DFT results

Within SevenNet-l3i5 (machine-learned potential), the Sc-Pd-Ag-In compound Sc4Pd2AgIn (R-3m) is found to have a cell volume (hexagonal axes) of 478.0 Å³, a number of atoms in the cell of 24 and a volume per atom of 19.92 Å³. the Zr-Pt compound ZrPt8 (I4/mmm) was studied in r²SCAN-L, where its volume of the unit cell (18 atoms) equals 289.8 Å³. TlInH2S2 (P-1) was studied in MACE-MPA-0+D3(BJ) (machine-learned potential) (remark: doubtful: it relaxed to a cell whose proportions differ from the given one's by over 8%), where its unit-cell volume equals 302.0 Å³ and its number of atoms in the cell equals 12. Within PET-OMat-S (machine-learned potential), TiNb2Si3Ge3 (C2) is found to have a unit cell volume of 278.3 Å³ and a number of atoms in the cell of 18. Within LAK, full-Heusler Ru2TiSn is found to have a cell volume (Z = 4) of 253.9 Å³ and a volume per atom of 15.87 Å³. cadmium boride (CdB2) (P6/mmm) was studied in HSE06 hybrid DFT, where its volume of the conventional unit cell (Z = 1) equals 32.90 Å³ and its volume per atom equals 10.97 Å³. Within DFT (PBE), LiCaGa2Ge2 (P-3m1) is found to have a volume of the conventional unit cell of 118.9 Å³ and a number of formula units Z of 1. Within r2SCAN meta-GGA, cubic dirubidium selenide is found to have a conventional cell volume of 522.1 Å³ and a number of formula units Z of 4.